formula  space group  functional  electrons per atom (filled shells, Sn 5s)  band centre from the Fermi level (filled shells, Sn 5s) [eV]  electrons per atom (filled shells, Sn 5p)  band centre from the Fermi level (filled shells, Sn 5p) [eV]  electrons per atom (filled shells, C 2p)  band centre from the Fermi level (filled shells, C 2p) [eV]
hafnium gallium tin carbide Hf4GaSnC2  P-6m2  DFT (r2SCAN)  1.4  -7.89  2.7  -3.43  3.3  -3.76